{"compound": "Cs2MgC2O6", "space_group": "R-3m", "method": "r2SCAN", "unit cell volume (hexagonal axes) [Å³]": 516.6, "number of formula units Z": 3}
{"compound": "tetragonal Mg₅ZnO₆ (magnesium zinc oxide)", "space_group": "P4̄m2, #115", "method": "SevenNet-0 (machine-learned potential)", "unit cell volume (12 atoms) [Å³]": 180.1}
{"compound": "tetragonal LaPdGa₂Si (lanthanum palladium gallium silicide)", "space_group": "I4mm, #107", "method": "MACE-MPA-0 (machine-learned potential)", "cell volume V (Z = 2) [Å³]": 197.4}
{"compound": "orthorhombic TiNbO₄ (titanium niobium oxide)", "space_group": "Cmmm, #65", "method": "CHGNet 0.3.0 (machine-learned potential)", "volume of the unit cell (Z = 2) [Å³]": 138.0}
{"compound": "rhombohedral PbMgC₂O₆", "space_group": "R3̄, #148", "method": "HSE06", "volume of the conventional unit cell (hexagonal axes) [Å³]": 353.1, "number of formula units Z": 3}
{"compound": "KCdCO3F", "space_group": "P-6m2", "method": "PBEsol+D3(BJ)", "cell volume [Å³]": 95.24, "number of formula units Z": 1}
{"compound": "CdTiO3", "space_group": "R3c", "method": "PBE", "unit-cell volume (hexagonal axes, 30 atoms) [Å³]": 353.7, "volume per atom [Å³]": 11.79}
{"compound": "LaGdCuO4", "space_group": "Cmmm", "method": "SevenNet-l3i5 (machine-learned potential)", "cell volume V (28 atoms) [Å³]": 386.9}